{"compound": "Y7Ni2Se2", "space_group": "No. 44", "method": "r²SCAN", "bulk modulus [GPa]": 64}
{"compound": "Sc4Co3Ga", "space_group": "P4/mmm", "method": "PBEsol+SOC", "magnetic moment per atom [μ_B/atom]": 0.1}
{"compound": "V6O7F5", "space_group": "No. 1", "method": "r2SCAN+U", "effective mass of holes at 6° to the bc-plane normal [m_0]": 1.3, "hole effective mass at 3° from the normal to the ab plane [m_0]": 3.6, "mh* (5° from b) [m_0]": 4.3}
{"compound": "R-3m Bi4Se3(0001) on P213 CoSi(100)", "method": "r2SCAN+rVV10", "separation work [J m-2]": 1.01, "minimum interfacial distance [Å]": 2.55, "work function of Bi4Se3 minus that of CoSi [eV]": -0.173}